r2SCAN run on RhPd5Pt6 [Immm] finished: energy above hull (E_hull) = 9 meV atom⁻¹, cohesive energy of the solid = 5.03 eV per atom, N(EF) = 1.33 per eV per atom, bare linear specific-heat coefficient γb = 37.6 mJ/(mol K²), theoretical density = 16.62 g/cm3, spin-orbit-corrected formation energy per atom = -0.035 eV per atom
r2SCAN run on Ta7V6 [R-3m] finished: energy above hull (E_hull) = 38 meV atom⁻¹, cohesive energy of the solid = 6.50 eV per atom, N(EF) = 1.09 per eV per atom, bare linear specific-heat coefficient γb = 33.3 mJ/(mol K²), theoretical density = 12.56 g/cm3, spin-orbit-corrected formation energy per atom = -0.068 eV per atom
r2SCAN+rVV10 run on YSc3Sb4 [Cmmm] finished: energy above hull (E_hull) = 14 meV atom⁻¹, cohesive energy of the solid = 4.71 eV per atom, N(EF) = 0.14 per eV per atom, bare linear specific-heat coefficient γb = 2.64 mJ/(mol K²), theoretical density = 5.62 g/cm3, spin-orbit-corrected formation energy per atom = -1.187 eV per atom
r2SCAN run on BaNi2Sn [R-3m] finished: energy above hull (E_hull) = 122 meV atom⁻¹, cohesive energy of the solid = 3.95 eV per atom, N(EF) = 0.75 per eV per atom, bare linear specific-heat coefficient γb = 7.08 mJ/(mol K²), theoretical density = 6.67 g/cm3, spin-orbit-corrected formation energy per atom = -0.303 eV per atom
r2SCAN run on Ti6NbPd5 [Immm] finished: energy above hull (E_hull) = 48 meV atom⁻¹, cohesive energy of the solid = 5.02 eV per atom, N(EF) = 1.04 per eV per atom, bare linear specific-heat coefficient γb = 29.3 mJ/(mol K²), theoretical density = 7.98 g/cm3
r2SCAN run on Ca3Ni7Si2 [R-3m] finished: energy above hull (E_hull) = 21 meV atom⁻¹, cohesive energy of the solid = 4.39 eV per atom, N(EF) = 0.46 per eV per atom, bare linear specific-heat coefficient γb = 13.1 mJ/(mol K²), theoretical density = 5.57 g/cm3
r2SCAN+rVV10 run on InGaBi2 [I-42d] finished: energy above hull (E_hull) = 6 meV atom⁻¹, cohesive energy of the solid = 2.71 eV per atom, N(EF) = 0.03 per eV per atom, bare linear specific-heat coefficient γb = 0.32 mJ/(mol K²), theoretical density = 7.25 g/cm3, spin-orbit-corrected formation energy per atom = 0.001 eV per atom
r2SCAN run on Ni3IrZn4 [Pmmm] finished: energy above hull (E_hull) = 4 meV atom⁻¹, cohesive energy of the solid = 3.62 eV per atom, N(EF) = 0.27 per eV per atom, bare linear specific-heat coefficient γb = 5.12 mJ/(mol K²), theoretical density = 10.77 g/cm3, spin-orbit-corrected formation energy per atom = -0.246 eV per atom